Formula & Symmetry & Functional & Mean spins as shares of the whole spin (Mn) [μB] \\
\hline
hexagonal MnV$_{4}$S$_{8}$ & P6$_{3}$/mmc & r²SCAN & 4.54 \\